Zr3Co6Ga2 (space group Im-3m); r2SCAN; mean Bader basin volume V_Bader of Zr 16.2 Å³; mean Bader basin volume V_Bader of Co 13.1 Å³; mean Bader basin volume V_Bader of Ga 15.6 Å³
C2H12BI3N2 (space group P21/m); r2SCAN+rVV10; mean Bader basin volume V_Bader of C 9.8 Å³; mean Bader basin volume V_Bader of H 6.6 Å³; mean Bader basin volume V_Bader of B 2.5 Å³; mean Bader basin volume V_Bader of N 11.4 Å³; mean Bader basin volume V_Bader of I 47.2 Å³